First-principles data

SevenNet-0 (machine-learned potential) predicts that Ge3Si3N8 (#5) has a unit cell volume (28 atoms) of 297.4 Å³ and a volume per atom of 10.62 Å³.

r²SCAN predicts that TaMo7 intermetallic (#12) has a unit cell volume (16 atoms) of 255.2 Å³.

r²SCAN predicts that AgPd(SO4)2 (#2) has a volume of the conventional unit cell (12 atoms) of 143.3 Å³.

PET-OMat-S (machine-learned potential) predicts that HfPd3 intermetallic (#221) has a unit cell volume of 64.34 Å³, a number of atoms in the cell of 4 and a volume per atom of 16.08 Å³.

MACE-MPA-0 (machine-learned potential) gives Y2Ag2Ga intermetallic (#65) a volume of the conventional unit cell (Z = 2) of 227.7 Å³.

GGA-PBEsol predicts that Li2BrCl (#227) has a unit cell volume of 1152 Å³ and a number of atoms in the cell of 64.

r2SCAN-L gives CaGe3Te4 (#6) a unit cell volume (Z = 1) of 234.6 Å³ and a volume per atom of 29.33 Å³.

PBE+U gives Ag2ZnMnF7 (Imma) a unit cell volume of 623.5 Å³, a number of atoms in the cell of 44 and a volume per atom of 14.17 Å³.

GGA-PBEsol gives NbCo2Ag intermetallic (#225) a conventional cell volume of 211.2 Å³, a number of atoms in the cell of 16 and a volume per atom of 13.20 Å³.

r2SCAN+U predicts that Ba2NiTcO6 (R-3m) has a unit cell volume (hexagonal axes) of 810.0 Å³ and a number of formula units Z of 6.

PET-OMat-S (machine-learned potential) predicts that In4PAs3 (#215) has a unit cell volume of 230.7 Å³ and a number of formula units Z of 1.

r²SCAN gives Mg2Y3In intermetallic (#164) a unit cell volume (6 atoms) of 162.3 Å³ and a volume per atom of 27.05 Å³.

PBE0 predicts that lutetium aluminum technetium oxide (Lu17Al6TcO36) (#1) has a unit cell volume of 739.8 Å³ and a number of formula units Z of 1.

r²SCAN gives hafnium manganese phosphide (HfMnP) (#62) a unit cell volume (12 atoms) of 171.7 Å³.

r²SCAN gives LuZrSbO6 (#149) a cell volume V of 116.5 Å³ and a number of formula units Z of 1.

SCAN predicts that hexagonal TaSi2 has a volume of the conventional unit cell (Z = 3) of 128.3 Å³ and a volume per atom of 14.26 Å³.

GGA-PBEsol predicts that rubidium lithium calcium telluride (RbLiCaTe2) (#119) has a unit cell volume of 355.3 Å³ and a number of atoms in the cell of 10.

r²SCAN predicts that Rh3IrAl4 intermetallic (#123) has a unit cell volume (8 atoms) of 106.0 Å³.

r²SCAN gives C15 LaMg2 (Fd-3m) a unit cell volume of 680.2 Å³ and a number of atoms in the cell of 24.

vdW-DF predicts that VMoWReSe8 (#25) has a unit cell volume of 275.3 Å³ and a number of atoms in the cell of 12.

GGA-PBEsol predicts that gadolinium iron carbide (GdFeC2) (#38) (remark: doubtful) has a unit cell volume of 96.41 Å³ and a number of formula units Z of 2.

GGA-PBEsol gives Ge3Hf3N8 (#146) a unit cell volume (hexagonal axes) of 560.1 Å³ and a number of formula units Z of 3.

SevenNet-0 (machine-learned potential) predicts that Y3InPN3 (#123) has a cell volume (Z = 1) of 134.6 Å³.

r²SCAN predicts that yttrium nickel silicide (YNi6Si6) (#117) has a unit cell volume (52 atoms) of 653.1 Å³ and a volume per atom of 12.56 Å³.

r²SCAN gives PdPt2Sn4 intermetallic (#166) a unit-cell volume (hexagonal axes) of 445.8 Å³ and a number of atoms in the cell of 21.

r2SCAN+U predicts that CoMnO4 (C2/c) has a unit cell volume (24 atoms) of 253.4 Å³ and a volume per atom of 10.56 Å³.

GGA-PBEsol predicts that Pd7Sn intermetallic (#225) has a conventional cell volume of 483.3 Å³, a number of formula units Z of 4 and a volume per atom of 15.10 Å³.

r²SCAN predicts that Y3Fe8Al (R3m) has a cell volume (hexagonal axes) of 570.6 Å³, a number of atoms in the cell of 36 and a volume per atom of 15.85 Å³.

r²SCAN predicts that V6CoRu intermetallic (#200) has a volume of the conventional unit cell (8 atoms) of 102.8 Å³ and a volume per atom of 12.85 Å³.

HSE06 gives gold scandium oxide (AuScO2) (#166) a unit cell volume (hexagonal axes, 12 atoms) of 165.7 Å³.

r²SCAN predicts that CaRh2Al8 intermetallic (#55) has a conventional cell volume (Z = 4) of 755.0 Å³ and a volume per atom of 17.16 Å³.

GFN1-xTB (tight binding) gives LiCuAg2Cl4 (I-42m) a unit-cell volume of 367.1 Å³ and a number of formula units Z of 2.